Calculated properties

1. ZrTiCuGa [F-43m]: r²SCAN unit cell volume 265.8 Å³, number of formula units Z 4, volume per atom 16.61 Å³
2. TiVCN [P3m1]: r²SCAN conventional cell volume 36.96 Å³, number of atoms in the cell 4
3. MgNi3C [Pm-3m]: r²SCAN cell volume (Z = 1) 54.15 Å³
4. CuAl2PS2 [I-4m2, tetragonal]: PET-OMat-S (machine-learned potential) conventional cell volume (Z = 2) 232.8 Å³, volume per atom 19.40 Å³
5. AgInSTe [I2_12_12_1, orthorhombic]: r²SCAN unit cell volume (16 atoms) 463.2 Å³
6. Ni3Bi2Te2 [C2/m, monoclinic]: PBEsol unit-cell volume 282.2 Å³, number of formula units Z 2
7. Rb4Ba2SnP4 [Cc, monoclinic]: r2SCAN+rVV10 volume of the conventional unit cell 1508 Å³, number of formula units Z 4
8. Na2CaZn3As4 [Imm2, orthorhombic]: r2SCAN+rVV10 conventional cell volume 806.8 Å³, number of atoms in the cell 40
9. Sr15Cu8ZnIr8O48 [P1, triclinic]: r2SCAN+U volume of the unit cell 985.6 Å³, number of atoms in the cell 80
10. CaAuGaAl2 [I4mm, tetragonal]: SCAN+rVV10 cell volume (10 atoms) 193.3 Å³
11. Lu2O2Se [P-3m1, trigonal]: PBEsol volume of the unit cell 79.40 Å³, number of atoms in the cell 5
12. TlInCl2 [P2_13, cubic]: r2SCAN+rVV10 conventional cell volume 439.2 Å³, number of atoms in the cell 16
13. Hg4S3Te [R3m, rhombohedral]: HISS+SOC cell volume V (hexagonal axes) 654.7 Å³, number of formula units Z 3
14. IrNiGe [P4/nmm, tetragonal]: SevenNet-0 (machine-learned potential) (remark: doubtful: it relaxed to a cell whose proportions differ from the given one's by over 8%) volume of the unit cell (6 atoms) 83.87 Å³
15. W5Si3 [I4/mcm, tetragonal]: PBE cell volume V (32 atoms) 465.3 Å³
16. MgTa2Zr [P4mm, tetragonal]: LDA unit cell volume (4 atoms) 75.48 Å³
17. Ba2AsTaO6 [P4/mmm]: LDA cell volume 136.5 Å³, number of atoms in the cell 10
18. NiAs-type PtSn [P63/mmc]: LAK volume of the unit cell 84.33 Å³, number of atoms in the cell 4, volume per atom 21.08 Å³
19. Sn2GeSi3N8 [Pm]: PET-OMat-S (machine-learned potential) cell volume 179.4 Å³, number of atoms in the cell 14
20. InN [F-43m, cubic]: PBE+D3(BJ)+SOC cell volume 128.9 Å³, number of formula units Z 4, volume per atom 16.11 Å³
21. TiNb2Co9 [Cmmm, orthorhombic]: PET-OMat-S (machine-learned potential) conventional cell volume 284.9 Å³, number of formula units Z 2
22. LaMn4Al8 [I4/mmm, tetragonal]: PET-OMat-S (machine-learned potential) unit cell volume (26 atoms) 401.7 Å³
23. MoNi4 [I4/m, tetragonal]: r²SCAN volume of the unit cell 113.3 Å³, number of formula units Z 2
24. beta-Cu2HgI4 [I-42m]: TM volume of the unit cell 443.5 Å³, number of formula units Z 2
25. KNaCuAs [Ama2, orthorhombic]: B1WC volume of the conventional unit cell 387.6 Å³, number of formula units Z 4
26. monoclinic perovskite BiMnO3 [C2/c, monoclinic]: r2SCAN+rVV10 unit cell volume (Z = 8) 480.4 Å³, volume per atom 12.01 Å³
27. Ba2Sr4Bi3O2 [I4/mmm]: MACE-MPA-0 (machine-learned potential) volume of the unit cell (Z = 2) 739.7 Å³, volume per atom 33.62 Å³
28. GaBr2 [Cm]: r2SCAN+rVV10 unit cell volume 388.4 Å³, number of atoms in the cell 12, volume per atom 32.37 Å³
29. SrInP [P-6m2]: PET-OMat-S (machine-learned potential) unit-cell volume (Z = 1) 83.57 Å³, volume per atom 27.86 Å³
30. MnFe11Ir4 [Pm-3m, cubic]: PBEsol cell volume V (Z = 1) 195.0 Å³
31. WGe2 [I4/mmm]: LDA unit cell volume 87.69 Å³, number of formula units Z 2, volume per atom 14.61 Å³
32. MgZnS2 [Cm, monoclinic]: SevenNet-0 (machine-learned potential) conventional cell volume 346.5 Å³, number of atoms in the cell 16